Calculated properties

Q: What does HSE give for Be on Zr's site in amorphous ZrO2 (remark: this method failed its lab check; a learned potential made the glass; the carrier often lies away from the defect)?
A: The std. dev. of the 0/-1 charge transition level (above VBM, over sites) is 0.19 eV, the std. dev. of the -1/-2 charge transition level (above VBM, over sites) is 0.17 eV and the std. dev. of the 0/-2 charge transition level (above VBM, over sites) is 0.17 eV.

Task: estimate the HSE result for interstitial Li in amorphous La2O3 (remark: this method failed its lab check; a learned potential made the glass).
Answer: std. dev. of the +1/0 charge transition level (above VBM, over sites) 0.20 eV

Task: estimate the HSE result for C_{O} in melt-quenched amorphous O₆₂.₅Al₂₅Hf₁₂.₅ (remark: this method failed its lab check; a learned potential made the glass).
Answer: std. dev. of the +2/+1 charge transition level (above VBM, over sites) 0.34 eV, std. dev. of the +1/0 charge transition level (above VBM, over sites) 0.23 eV, std. dev. of the 0/-1 charge transition level (above VBM, over sites) 0.44 eV, std. dev. of the -1/-2 charge transition level (above VBM, over sites) 0.77 eV, std. dev. of the +2/0 charge transition level (above VBM, over sites) 0.25 eV and std. dev. of the 0/-2 charge transition level (above VBM, over sites) 0.44 eV

Q: What does HSE give for Agᵢ in melt-quenched amorphous O₆₆.₆₇Zr₁₆.₆₇Si₁₆.₆₇ (remark: this method failed its lab check; a learned potential made the glass)?
A: The std. dev. of the +2/+1 charge transition level (above VBM, over sites) is 0.13 eV, the std. dev. of the +1/0 charge transition level (above VBM, over sites) is 0.43 eV, the std. dev. of the 0/-1 charge transition level (above VBM, over sites) is 0.49 eV and the std. dev. of the +1/-1 charge transition level (above VBM, over sites) is 0.42 eV.

Q: What does HSE give for Ni_{Al} in melt-quenched amorphous Al₅₀N₅₀ (remark: this method failed its lab check in oxides; a learned potential made the glass)?
A: The std. dev. of the 0/-1 charge transition level (above VBM, over sites) is 0.22 eV and the std. dev. of the -1/-2 charge transition level (above VBM, over sites) is 0.55 eV.

Task: estimate the HSE result for electrons trapped by the film itself in melt-quenched amorphous O₆₂.₅Al₂₅Si₁₂.₅ (remark: this method failed its lab check; a learned potential made the glass; HSE06 spreads holes too much in silica; often metastable).
Answer: std. dev. of the 0/-1 charge transition level (above VBM, over sites) 0.20 eV

Task: estimate the HSE result for Brᵢ in melt-quenched amorphous O₆₆.₆₇Ti₃₃.₃₃ (remark: this method failed its lab check; a learned potential made the glass).
Answer: std. dev. of the +1/0 charge transition level (above VBM, over sites) 0.32 eV, std. dev. of the 0/-1 charge transition level (above VBM, over sites) 0.31 eV and std. dev. of the +1/-1 charge transition level (above VBM, over sites) 0.20 eV

Q: What does HSE give for S_{N} in melt-quenched amorphous N₅₇.₁₄Si₄₂.₈₆ (remark: this method failed its lab check in oxides; a learned potential made the glass)?
A: The std. dev. of the 0/-1 charge transition level (above VBM, over sites) is 0.66 eV and the std. dev. of the +1/-1 charge transition level (above VBM, over sites) is 0.47 eV.

Task: estimate the HSE result for W on Ga's site in amorphous Ga2O3 (remark: this method failed its lab check; a learned potential made the glass; often metastable).
Answer: std. dev. of the +1/0 charge transition level (above VBM, over sites) 0.31 eV, std. dev. of the 0/-1 charge transition level (above VBM, over sites) 0.24 eV and std. dev. of the +2/0 charge transition level (above VBM, over sites) 0.20 eV

Q: What does HSE give for N on O's site in amorphous Y2O3 (remark: this method failed its lab check; a learned potential made the glass)?
A: The std. dev. of the +1/0 charge transition level (above VBM, over sites) is 0.40 eV, the std. dev. of the 0/-1 charge transition level (above VBM, over sites) is 0.29 eV and the std. dev. of the +1/-1 charge transition level (above VBM, over sites) is 0.30 eV.

Q: What does HSE give for Ru on In's site in amorphous InGaZnO4 (remark: this method failed its lab check; a learned potential made the glass)?
A: The std. dev. of the +3/+2 charge transition level (above VBM, over sites) is 0.44 eV, the std. dev. of the +2/+1 charge transition level (above VBM, over sites) is 0.22 eV and the std. dev. of the +1/0 charge transition level (above VBM, over sites) is 0.12 eV.

Q: What does HSE give for F_{O} in melt-quenched amorphous O₅₇.₁₄Al₂₈.₅₇Mg₁₄.₂₉ (remark: this method failed its lab check; a learned potential made the glass)?
A: The std. dev. of the 0/-1 charge transition level (above VBM, over sites) is 0.22 eV.

Task: estimate the HSE result for Mn_{Hf} in melt-quenched amorphous O₆₆.₆₇Hf₃₃.₃₃ (remark: this method failed its lab check; a learned potential made the glass).
Answer: std. dev. of the 0/-1 charge transition level (above VBM, over sites) 0.19 eV and std. dev. of the -1/-2 charge transition level (above VBM, over sites) 0.43 eV

Task: estimate the HSE result for Sn_{Si} in melt-quenched amorphous O₆₃.₆₄La₁₈.₁₈Si₁₈.₁₈ (remark: this method failed its lab check; a learned potential made the glass).
Answer: std. dev. of the 0/-1 charge transition level (above VBM, over sites) 0.54 eV, std. dev. of the -1/-2 charge transition level (above VBM, over sites) 0.48 eV and std. dev. of the 0/-2 charge transition level (above VBM, over sites) 0.48 eV

Task: estimate the HSE result for C_{O} in melt-quenched amorphous O₆₀Zn₂₀Sn₂₀ (remark: this method failed its lab check; a learned potential made the glass; only 3 of 6 sites gave a value; often metastable).
Answer: std. dev. of the +2/+1 charge transition level (above VBM, over sites) 0.22 eV